{"compound": "rock-salt RbBr", "space_group": "Fm-3m", "method": "DFT-r2SCAN", "unit cell volume (8 atoms) [Å³]": 332.0, "volume per atom [Å³]": 41.50}
{"compound": "trigonal Sc₂InGaO₆", "space_group": "P-3m1, no. 164", "method": "DFT-HSE06", "volume of the conventional unit cell (10 atoms) [Å³]": 121.3}
{"compound": "TiBH", "space_group": "R-3m", "method": "DFT-PBEsol", "conventional cell volume (hexagonal axes) [Å³]": 138.2, "number of atoms in the cell": 18}
{"compound": "rhombohedral SbN₉", "space_group": "R-3, no. 148", "method": "rev-vdW-DF2", "unit cell volume (hexagonal axes) [Å³]": 854.0, "number of atoms in the cell": 60}
{"compound": "orthorhombic YNiSi₃", "space_group": "Cmmm, no. 65", "method": "PBE+D3", "volume of the unit cell (Z = 4) [Å³]": 317.2, "volume per atom [Å³]": 15.86}
{"compound": "orthorhombic Nb₂TiMoSe₈", "space_group": "Pmm2, no. 25", "method": "rev-vdW-DF2", "cell volume V (Z = 1) [Å³]": 258.2}
{"compound": "trigonal Ta₅TiCN₅", "space_group": "P3m1, no. 156", "method": "DFT-HSE06", "cell volume V [Å³]": 127.4, "number of formula units Z": 1}
{"compound": "hexagonal KPbLaF₆", "space_group": "P-6, no. 174", "method": "r2SCAN+rVV10", "volume of the unit cell (9 atoms) [Å³]": 137.2}
{"compound": "SrLaCuS3", "space_group": "Cmcm", "method": "PET-OMAD-S (machine-learned potential)", "unit cell volume (24 atoms) [Å³]": 550.4}
{"compound": "stishovite (silicon dioxide)", "space_group": "P4₂/mnm, no. 136", "method": "AM05", "cell volume V [Å³]": 47.43, "number of formula units Z": 2, "volume per atom [Å³]": 7.905}
{"compound": "tetragonal NaAu₂Al₂", "space_group": "P4/nmm, no. 129", "method": "DFT-r2SCAN", "volume of the unit cell (Z = 2) [Å³]": 200.7}
{"compound": "Lu2O2(CO3)", "space_group": "Cmcm", "method": "DFT-r2SCAN", "conventional cell volume [Å³]": 367.7, "number of formula units Z": 4}